Crystal  Symmetry  Functional  Remark  E_form [eV/atom]
ScIrIn5  P4/mmm  r2SCAN  -  -0.39
CeEuTe4  P4mm  r²SCAN+rVV10  -  -1.45
TaNbZn6  P4/mmm  r²SCAN-L  doubtful: it includes the strain energy of another functional's geometry  -0.12
NbMo2Pt2Al6  Cm  r2SCAN  -  -0.38
HgZn2NpO6  P-1  r2SCAN  -  -1.90
MgZn3S4  I-42m  r2SCAN  -  -1.14
Ga2SiS  R3m  r2SCAN  -  -0.24
ZrSnGe2  Cmcm  r2SCAN  -  -0.40
Ba3CrO6  R-3  r2SCAN  -  -2.40
HfNi6Al  Amm2  r2SCAN  -  -0.44
H8TiN2F6  P-3m1  SG4  doubtful: it includes the strain energy of another functional's geometry  -1.68
YAu2Ga2  P4/nmm  r2SCAN  -  -0.67